Q: What does r2SCAN give for a pair made of a gallium-on-aluminum substitution and interstitial nitrogen in aluminum nitride?
A: The E(3+/2+) - E_VBM is -0.35 eV, the E(2+/1+) - E_VBM is 0.12 eV, the E(1+/0) - E_VBM is 1.76 eV, the acceptor ionization energy (0/1-) is 2.12 eV and the E(1-/3-) - E_VBM is 4.37 eV.